Computed values

Lu3Zr2N4 in P-3m1 by HSE06 hybrid DFT => calculated bandgap 0.00 eV
ordered GaAs0.5Sb0.5 in #156, +2.4% uniaxial strain along [11-20], other dimensions held by HISS => calculated bandgap 0.38 eV; vs expt.: unstrained GaAs0.5Sb0.5 (alloy, F-43m): band gap = 0.81 eV
Ca3Ta2O8 in C2/m, on the lattice of Ca3V2O8 by r2SCAN meta-GGA => calculated bandgap 4.88 eV
CsScTe2 in #166 by HSE06 hybrid DFT => calculated bandgap 1.53 eV